| Compound | Space group | System | Theory | Remark | Computed largest spacing between adjacent energy levels near the Fermi level [eV] | Computed energy gap between occupied and unoccupied states [eV] | Cell spin magnetic moment [Bohr magnetons] | Largest atomic spin magnetic moment [Bohr magnetons] |
|---|---|---|---|---|---|---|---|---|
| Sr₂CrTaO₆ | I4/m, no. 87 | Na incorporated on the Sr sublattice, substitution level 1/8 | HSEsol | not the ground state | 3.244 | 0.000 | 11 | 2.401 |